First-principles data

Ba2LaSbO6 (C2/m); r2SCAN meta-GGA; isochoric heat capacity (50 K): 58 J/(mol K); isochoric heat capacity (100 K): 115 J/(mol K); isochoric heat capacity (200 K): 178 J/(mol K); isochoric heat capacity (298 K): 208 J/(mol K); isochoric heat capacity (600 K): 237 J/(mol K); isochoric heat capacity (1000 K): 245 J/(mol K)
amorphous Co62P24Si14; r2SCAN meta-GGA (remark: a learned potential made the glass); vibrational entropy at 300 K: 3.05 k_B per atom; zero-point energy: 46.2 meV/atom
MoAlB4 (P6/mmm); PBEsol+DMFT; electronic heat capacity coefficient γ: 5.994 mJ/(mol K²)
VSnS2Se2 (P-3m1), +2% biaxial strain in the (0001) plane; PBEsol+DMFT; electronic heat capacity coefficient γ: 35.982 mJ/(mol K²)
NaCl-type CsI; r2SCAN meta-GGA; mean linear thermal expansion coefficient at 300 K: 38.45 10⁻⁶/K; mean Grüneisen parameter at 300 K: 1.593; heat capacity at constant pressure at 300 K: 52.38 J/(mol K); entropy at 298.15 K: 125.96 J/(mol K) [experimental value: CsI (Pm-3m): linear thermal expansion coefficient = 50 10⁻⁶/K (298 to 323 K), Grüneisen parameter = 2 (expansion), heat capacity = 51.9 J/(mol K) (298 K), standard entropy = 123.05 J/(mol K) (298.15 K)]
V8GaC4 (C2/m); r2SCAN meta-GGA; energy above hull: 41 meV/atom; cohesive energy: 5.97 eV/atom; states at Fermi level: 0.69 per eV per atom; unenhanced Sommerfeld coefficient: 21.3 mJ/(mol K²); density: 6.03 g/cm³
a-(Ga2O3)0.739(SiO2)0.261; r²SCAN+rVV10 (remark: a learned potential made the glass); vibrational entropy at 300 K: 2.18 k_B per atom; zero-point energy: 77.3 meV/atom
HgAg2SiS4 (I-42m); DFT (PBEsol); lowest optical phonon at the zone centre (negative if imaginary): 24.97 cm⁻¹; mean linear thermal expansion coefficient at 300 K: 3.938 10⁻⁶/K; mean Grüneisen parameter at 300 K: 0.469; heat capacity at constant pressure at 300 K: 179.92 J/(mol K); entropy at 298.15 K: 292.64 J/(mol K)
Y7BiSe5 (Cmcm); r²SCAN+rVV10; energy above hull: 1 meV/atom; cohesive energy: 5.33 eV/atom; states at Fermi level: 0.50 per eV per atom; unenhanced Sommerfeld coefficient: 15.3 mJ/(mol K²); density: 6.19 g/cm³; formation energy with spin-orbit coupling: -1.745 eV/atom
CeZnTl (P63/mmc); r2SCAN meta-GGA; energy above hull: 40 meV/atom; cohesive energy: 2.90 eV/atom; states at Fermi level: 0.34 per eV per atom; unenhanced Sommerfeld coefficient: 2.43 mJ/(mol K²); density: 9.02 g/cm³; formation energy with spin-orbit coupling: -0.426 eV/atom
ZrNbV2Ge2 (P4mm); PBEsol+DMFT; electronic heat capacity coefficient γ: 7.986 mJ/(mol K²)
InGa2PAs2 (Cm); PET-OMAD-S (machine-learned potential); lowest optical phonon at the zone centre (negative if imaginary): 57.11 cm⁻¹; mean linear thermal expansion coefficient at 300 K: 5.319 10⁻⁶/K; mean Grüneisen parameter at 300 K: 0.624; heat capacity at constant pressure at 300 K: 139.02 J/(mol K); entropy at 298.15 K: 204.24 J/(mol K)